[CHGNet 0.3.0 (machine-learned potential)] InAlP2 (space group P3m1): unit-cell volume (4 atoms) = 92.39 Å³, volume per atom = 23.10 Å³
[DFT (PBEsol)] C2Si3Sn3 (space group P3m1): volume of the unit cell = 141.4 Å³, number of formula units Z = 1
[WC] AgCu2Sn (space group Fm-3m): unit cell volume (16 atoms) = 246.1 Å³
[PET-OMat-S (machine-learned potential)] Ruddlesden-Popper Ba2O4Sn: unit-cell volume = 239.6 Å³, number of formula units Z = 2
[r2SCAN meta-GGA] TiNbCN (space group C2/m): unit cell volume (Z = 8) = 334.1 Å³, volume per atom = 10.44 Å³
[HSE06 hybrid DFT] chalcopyrite CuGaTe2 (space group I-42d): volume of the conventional unit cell = 442.2 Å³, number of atoms in the cell = 16, volume per atom = 27.64 Å³
[r2SCAN meta-GGA] LuNbO4 (space group P2/c): cell volume V (Z = 2) = 141.4 Å³
[r2SCAN meta-GGA] Y4Th3OsGe2Si10 (space group Pm): unit cell volume = 409.8 Å³, number of formula units Z = 1, volume per atom = 20.49 Å³